First-principles data

revPBE run on CeB₆ (cerium hexaboride) (Pm-3m) finished: conventional cell volume (Z = 1) = 70.98 Å³